Simulation summary

WC predicts that GaSb in I-4m2 (remark: doubtful: it includes the strain energy of another functional's geometry) has an energy relative to wurtzite of 118.1 meV per atom.